Hg₃CdSTe₃ (#38) | PET-OMAD-S (machine-learned potential) | volume of the unit cell (16 atoms) 512.6 Å³
osmium monoboride (#109) | PET-OMAD-S (machine-learned potential) | cell volume V (Z = 4) 82.09 Å³
Li2BaGeSe4 (I-42m) | DFT-r2SCAN | unit-cell volume 413.9 Å³ | number of atoms in the cell 16
Ag₂K₃ (#15) | r²SCAN+rVV10 | conventional cell volume (20 atoms) 732.4 Å³
VMnO₃-II | DFT-r2SCAN | unit cell volume (Z = 4) 196.2 Å³
neodymium ditelluride (#129) | DFT-r2SCAN | unit-cell volume 186.8 Å³ | number of formula units Z 2
strontium carbonate (#160) | BEEF-vdW | volume of the conventional unit cell (hexagonal axes) 205.7 Å³ | number of atoms in the cell 15
β-Ge3N4 (P63/m) | PET-OMat-S (machine-learned potential) | volume of the unit cell (14 atoms) 177.8 Å³ | volume per atom 12.70 Å³